Q: What does SCAN give for ordered CdTe₀.₂₅S₀.₇₅ (P4̄3m)?
A: The formation energy referenced to the F4̄3m phases of CdTe and CdS is 33.75 meV per atom.